Formula	Space group	System	Theory	Density of states within about 0.2 eV of the Fermi level [states/eV per atom]
C2GaGeTa4	P-6m2, No. 187	in the V4GaGeC2 lattice	TM	0.290